Simulation summary

DFT (r2SCAN) gives As1 Ba4 Ni1 O8 in Cmmm a conventional cell volume of 414.8 Å³ and a number of atoms in the cell of 28. PET-OMat-S (machine-learned potential) gives Ta4Ru2CoCu intermetallic in Amm2 a cell volume (16 atoms) of 247.3 Å³. rVV10 gives CH4N2Te in Pnma a volume of the unit cell of 438.1 Å³ and a number of atoms in the cell of 32. PET-OMat-S (machine-learned potential) gives YCuHf2N4 (yttrium copper hafnium nitride) in Cmcm a cell volume V (Z = 4) of 387.5 Å³. DFT (r2SCAN) predicts that Mg3Au2Al5 intermetallic in P-1 has a cell volume (Z = 4) of 734.0 Å³ and a volume per atom of 18.35 Å³. SevenNet-0 (machine-learned potential) predicts that Ag2 Hg1 O1 Si1 Te3 in Cm has a cell volume (Z = 2) of 445.3 Å³. HSE06+D3(BJ) gives Bi1 I1 Se1 in C2/m a unit cell volume of 371.5 Å³ and a number of atoms in the cell of 12. DFT (PBEsol) gives YScS2 (yttrium scandium sulfide) in Fd-3m a unit cell volume of 1195 Å³ and a number of atoms in the cell of 64. r2SCAN+rVV10 predicts that K2LaHoS4 (potassium lanthanum holmium sulfide) in P2/m has a volume of the conventional unit cell (8 atoms) of 215.3 Å³. DFT (PBEsol) gives C1 S3 Sc4 in I4/mmm a unit cell volume of 256.5 Å³ and a number of formula units Z of 2. DFT (PBEsol) predicts that Al2 B1 P3 in Imm2 has a cell volume V (12 atoms) of 205.7 Å³. PET-OMat-S (machine-learned potential) predicts that Pb2ZnS2Se in P-3m1 has a unit-cell volume (Z = 1) of 144.4 Å³ and a volume per atom of 24.07 Å³. HSE06+D3 gives K2ZnTe2 (potassium zinc telluride) in Ibam a unit cell volume (20 atoms) of 661.6 Å³. r2SCAN+U+rVV10 gives CuMnBr5 (copper manganese bromide) in C2/c a unit-cell volume of 753.5 Å³, a number of atoms in the cell of 28 and a volume per atom of 26.91 Å³. r2SCAN+rVV10 gives Li4SrBi2 intermetallic in R-3m a cell volume V (hexagonal axes) of 509.2 Å³ and a number of atoms in the cell of 21. DFT (PBE) predicts that AlBP2 in P-4m2 has a volume of the conventional unit cell of 64.26 Å³ and a number of formula units Z of 1.